DFT results

VCr2B2 in P4/mbm / DFT (r2SCAN) / V-3d N(E_F) per eV per V atom 0.90 / Cr-3d N(E_F) per eV per Cr atom 0.91 / B-2p N(E_F) per eV per B atom 0.066
CaIn2LaPt4 in P-6m2, hexagonal / DFT (r2SCAN) / Ca-3d N(E_F) per eV per Ca atom 0.23 / La-5d N(E_F) per eV per La atom 0.52 / La-4f N(E_F) per eV per La atom 0.054 / Pt-5d N(E_F) per eV per Pt atom 0.18 / In-5s N(E_F) per eV per In atom 0.067 / In-5p N(E_F) per eV per In atom 0.47
In6MgPd2 in C2/m, monoclinic / DFT (r2SCAN) / Pd-4d N(E_F) per eV per Pd atom 0.17 / In-5s N(E_F) per eV per In atom 0.11 / In-5p N(E_F) per eV per In atom 0.36
NbWMo in Fmm2 / DFT (r2SCAN) / Nb-4d N(E_F) per eV per Nb atom 0.41 / W-5d N(E_F) per eV per W atom 0.35 / Mo-4d N(E_F) per eV per Mo atom 0.40
Au5Pd4Sc in P-1, triclinic / DFT (r2SCAN) / Sc-3d N(E_F) per eV per Sc atom 0.32 / Pd-4d N(E_F) per eV per Pd atom 0.21 / Au-5d N(E_F) per eV per Au atom 0.095
Ac5Mo2O12 in C2/m, monoclinic / r2SCAN+U / Ac-6d N(E_F) per eV per Ac atom 0.010 / Ac-5f N(E_F) per eV per Ac atom 0.005 / Mo-4d N(E_F) per eV per Mo atom 0.33 / O-2p N(E_F) per eV per O atom 0.035
NbMoSe4 in P-6m2 / r2SCAN+rVV10 / Nb-4d N(E_F) per eV per Nb atom 0.47 / Mo-4d N(E_F) per eV per Mo atom 0.040 / Se-4p N(E_F) per eV per Se atom 0.036
CS4Sc8Se3 in R-3m, rhombohedral / DFT (r2SCAN) / Sc-3d N(E_F) per eV per Sc atom 0.76 / C-2p N(E_F) per eV per C atom 0.045 / Se-4p N(E_F) per eV per Se atom 0.064 / S-3p N(E_F) per eV per S atom 0.059
WRu2 in C2/m / DFT (r2SCAN) / W-5d N(E_F) per eV per W atom 0.61 / Ru-4d N(E_F) per eV per Ru atom 0.63
Mn4RuTa in F-43m, cubic / DFT (r2SCAN) / Ta-5d N(E_F) per eV per Ta atom 0.50 / Mn-3d N(E_F) per eV per Mn atom 0.58 / Ru-4d N(E_F) per eV per Ru atom 0.57
Rh2SnSb in Pmn21 / DFT (r2SCAN) / Rh-4d N(E_F) per eV per Rh atom 0.17 / Sn-5s N(E_F) per eV per Sn atom 0.020 / Sn-5p N(E_F) per eV per Sn atom 0.11 / Sb-5s N(E_F) per eV per Sb atom 0.022 / Sb-5p N(E_F) per eV per Sb atom 0.14
AlPt2Zr in Pnma, orthorhombic / DFT (r2SCAN) / Pt-5d N(E_F) per eV per Pt atom 0.14 / Zr-4d N(E_F) per eV per Zr atom 0.58 / Al-3p N(E_F) per eV per Al atom 0.21
Ba2GePd2 in Fdd2, orthorhombic / DFT (r2SCAN) / Ba-5d N(E_F) per eV per Ba atom 0.11 / Pd-4d N(E_F) per eV per Pd atom 0.022 / Ge-4s N(E_F) per eV per Ge atom 0.007 / Ge-4p N(E_F) per eV per Ge atom 0.048
CrGeTi in P-62m, hexagonal / DFT (r2SCAN) / Ti-3d N(E_F) per eV per Ti atom 0.54 / Cr-3d N(E_F) per eV per Cr atom 0.53 / Ge-4s N(E_F) per eV per Ge atom 0.014 / Ge-4p N(E_F) per eV per Ge atom 0.12
Co2FeNSn in P4/mmm, tetragonal / DFT (r2SCAN) / Fe-3d N(E_F) per eV per Fe atom 0.27 / Co-3d N(E_F) per eV per Co atom 0.41 / Sn-5s N(E_F) per eV per Sn atom 0.025 / Sn-5p N(E_F) per eV per Sn atom 0.078 / N-2p N(E_F) per eV per N atom 0.092
GaRhSc in P-62m, hexagonal / DFT (r2SCAN) / Sc-3d N(E_F) per eV per Sc atom 0.66 / Rh-4d N(E_F) per eV per Rh atom 0.38 / Ga-4s N(E_F) per eV per Ga atom 0.036 / Ga-4p N(E_F) per eV per Ga atom 0.55
Ir3Ni3Ru in P6_3/m, hexagonal / DFT (r2SCAN) / Ni-3d N(E_F) per eV per Ni atom 1.25 / Ru-4d N(E_F) per eV per Ru atom 1.05 / Ir-5d N(E_F) per eV per Ir atom 1.00
AuNb5Pd4 in P4/mmm, tetragonal / DFT (r2SCAN) / Nb-4d N(E_F) per eV per Nb atom 0.99 / Pd-4d N(E_F) per eV per Pd atom 0.32 / Au-5d N(E_F) per eV per Au atom 0.14
AgBi2SnSe4 in P2/m / r2SCAN+rVV10 / Ag-4d N(E_F) per eV per Ag atom 0.012 / Bi-6s N(E_F) per eV per Bi atom 0.005 / Bi-6p N(E_F) per eV per Bi atom 0.58 / Sn-5s N(E_F) per eV per Sn atom 0.020 / Sn-5p N(E_F) per eV per Sn atom 0.44 / Se-4p N(E_F) per eV per Se atom 0.093
Au5Pt in Cmmm, orthorhombic / DFT (r2SCAN) / Pt-5d N(E_F) per eV per Pt atom 0.58 / Au-5d N(E_F) per eV per Au atom 0.11
SnAs3 in Pmm2 / DFT (r2SCAN) / Sn-5s N(E_F) per eV per Sn atom 0.14 / Sn-5p N(E_F) per eV per Sn atom 0.27 / As-4s N(E_F) per eV per As atom 0.039 / As-4p N(E_F) per eV per As atom 0.25
FeGa2Ir2NiTi2 in P-4m2, tetragonal / DFT (r2SCAN) / Ti-3d N(E_F) per eV per Ti atom 0.43 / Fe-3d N(E_F) per eV per Fe atom 0.56 / Ni-3d N(E_F) per eV per Ni atom 0.80 / Ir-5d N(E_F) per eV per Ir atom 0.35 / Ga-4s N(E_F) per eV per Ga atom 0.024 / Ga-4p N(E_F) per eV per Ga atom 0.21
CaNi2O4 in Pnma, orthorhombic / r2SCAN+U / Ca-3d N(E_F) per eV per Ca atom 0.044 / Ni-3d N(E_F) per eV per Ni atom 0.28 / O-2p N(E_F) per eV per O atom 0.32
Ag2Ca4La in P2_1/m, monoclinic / DFT (r2SCAN) / Ca-3d N(E_F) per eV per Ca atom 0.53 / La-5d N(E_F) per eV per La atom 1.87 / La-4f N(E_F) per eV per La atom 0.12 / Ag-4d N(E_F) per eV per Ag atom 0.030